We ran DFT (r2SCAN) on Li3Np2TiS6 (No. 12) and found that its density of states effective mass for electrons is 1.7 m_e, its CB effective density of states at 300 K is 5.5e+19 per cm³, its separation between the lowest conduction band and the next one of the same spin is 0.19 eV, its mh* is 3.2 m_e, its density-of-states mass md* for holes is 5.5 m_e and its valence band effective density of states Nv at 300 K is 3.2e+20 per cm³.